First-principles data

NaCdPS4 (space group I-4) by r2SCAN+rVV10 → formation energy -0.69 eV/atom
monoclinic MnAlPa₂O₈ (space group C2/m, monoclinic) by r2SCAN meta-GGA → electrons per atom (filled shells, Mn 3d) 4.9, band centre from the valence band top (filled shells, Mn 3d) -2.50 eV, electrons per atom (filled shells, Al 3p) 0.6, band centre from the valence band top (filled shells, Al 3p) -3.81 eV, electrons per atom (filled shells, Pa 6d) 1.5, band centre from the valence band top (filled shells, Pa 6d) -3.57 eV
tetragonal BaSr₂RhIn (space group P4/mmm, tetragonal) by r2SCAN meta-GGA → log moment slope with log volume 2.04, hydrostatic bulk modulus 30.8 GPa
BaLa2BeO5 (space group P21/c) by HSE06 hybrid DFT → electronic permittivity 4.13, refractive index 2.03, birefringence 0.033, reflectance below the gap 0.116, electronic polarisability 15.5 Å³ per formula unit
KGeVCl6 (space group P312), (11-20) surface, 6.5 Å film by GGA-PBEsol → net magnetic moment 0.22 μB/atom
rhombohedral BaIr₂PdGa₄ (space group R3̄m, rhombohedral) by r2SCAN meta-GGA → states at Fermi level with spin-orbit coupling 0.34 per eV per atom
orthorhombic K₂AuAs (space group Cmcm, orthorhombic) by r2SCAN+rVV10 → energy above hull 0.0 meV/atom, cohesive energy 2.78 eV/atom, density 5.08 g/cm³, formation energy with spin-orbit coupling -0.599 eV/atom
triclinic C₂₂H₂₄CuN₁₄O₆ (space group P1̄, triclinic) by r2SCAN+rVV10 → volume 9.4 Å³/atom
tetragonal LaPdIn₅ (space group P4/mmm, tetragonal), (112) surface, terminated by 2 In, with LaPdIn beneath by r2SCAN meta-GGA → tensile surface stress averaged over directions 1.4 N/m
triclinic NiSeO₂ (space group P1, triclinic), evaluated at temperature T = 300 K by r2SCAN+U → lattice thermal conductivity (a) 3.4 W/(m K), lattice thermal conductivity (b) 2.5 W/(m K), lattice thermal conductivity (c) 4.1 W/(m K)
monoclinic K₃CaV₂O₈ (space group C2/m, monoclinic) by r2SCAN meta-GGA → electron density of states mass 9.8 m_e, effective density of conduction states at 300 K 7.7e+20 per cm³, distance to the next conduction band of its spin 2.66 eV, hole mass 5.2 m_e, hole density of states mass 7.9 m_e, effective density of valence states at 300 K 5.5e+20 per cm³
tetragonal BaAcCrO₄ (space group I4mm, tetragonal) by r2SCAN+SOC → orbital moments (spins along [1 −1 0], Cr) -0.025 μB
InₓDy₁₋ₓTaO₄ (x = 0.75) (space group P2/c, monoclinic), random alloy by HSE06 hybrid DFT (remark: 4f levels left out) → gaps to the conduction edge at other points (zone-boundary point k = (0, 0.5, 0)) 5.57 eV, gaps to the conduction edge at other points (near k = (0.27, 0.5, −0.36)) 5.67 eV, gaps to the conduction edge at other points (Γ) 5.69 eV
1T-palladium diselenide by PBEsol+DMFT → largest lasting moment of a d shell in the paramagnet 0.025 μB, largest instantaneous moment of a d shell 0.960 μB, mass enhancement of the quasiparticles 1.034
TlBiSnCl6 (space group P42nm) by r2SCAN+rVV10 → theoretical band gap 2.51 eV
orthorhombic SrPdBi (space group Pnma, orthorhombic) by r2SCAN+rVV10 → states at Fermi level with spin-orbit coupling 0.56 per eV per atom